Compound & Space group & Functional & Result \\
\hline
hexagonal CaCuAs & P$\bar{6}$m2, no. 187 & PBEsol & unit cell volume (Z = 1) 58.99 Å³ \\
trigonal CoAlOsO$_{6}$ & P$\bar{3}$1c, no. 163 & r2SCAN+U & volume of the conventional unit cell (18 atoms) 181.8 Å³ \\
monoclinic Ba$_{2}$Pd$_{6}$GaGe & C2/m, no. 12 & r2SCAN & cell volume V (20 atoms) 436.4 Å³ \\
ilmenite-type LiTaO3 & R-3 & PBE0 & unit-cell volume (hexagonal axes, 30 atoms) 337.5 Å³; volume per atom 11.25 Å³ \\